First-principles data

r²SCAN+rVV10 gives cubic Cu$_{7}$Si [Fm-3m] (+1% uniaxial strain along [110]) a calculated band gap of 0.00 eV.

GW (G0W0 from r²SCAN) predicts that B1 yttrium(III) nitride has a calculated band gap of 0.81 eV. As measured, it has a band gap of 1.5 eV.

r2SCAN gives tetragonal Fe$_{4}$Ge [I4/m] a calculated band gap of 0.00 eV.

HSE06 gives GaCrO3 [C2/c] a calculated band gap of 4.66 eV.

HSE06 predicts that Na2Se2 [P63/mmc] has a calculated band gap of 1.42 eV.

HSE06 gives Ca7Mo4O19 [C2/m] a calculated band gap of 3.46 eV.

HSE06 predicts that a chemically disordered alloy of Gd$_{0.625}$Y$_{0.375}$AlO$_{3}$ [Pnma] has a calculated band gap of 7.00 eV.

r²SCAN+rVV10 gives rhombohedral InLaS$_{2}$ [R3m] a calculated band gap of 1.62 eV.

HSE06 gives tetragonal CdMgGe$_{2}$As$_{4}$ [I-4] a calculated band gap of 1.04 eV.

HSE06 gives Na6Mn2V4O15 [P2/c] a calculated band gap of 3.09 eV.

HSE06 predicts that hexagonal Nb$_{3}$Ta$_{4}$ [P6/mmm] (on the lattice of Ta4V3) has a calculated band gap of 0.00 eV.

HSE06 predicts that triclinic VBaO$_{3}$ [P1] has a calculated band gap of 1.62 eV.

HSE06 predicts that La2Cu2AlInGa4 [Pmm2] (+1.5% biaxial strain in the (100) plane, other dimensions held) has a calculated band gap of 0.00 eV.

HSE06 predicts that the (110) surface of chalcopyrite ZnSnN2 [I-42d] (6.7 Å film) has a calculated band gap of 1.60 eV.

HSE06 gives monoclinic FeNa$_{3}$O$_{3}$ [P2$_{1}$/c] a calculated band gap of 3.78 eV.

r²SCAN+rVV10 gives h-boron nitride (-1.5% uniaxial strain along [1-100]) a calculated band gap of 4.70 eV. Measurements on unstrained BN (hexagonal, P63/mmc) find a band gap of 6.4 eV (approximate).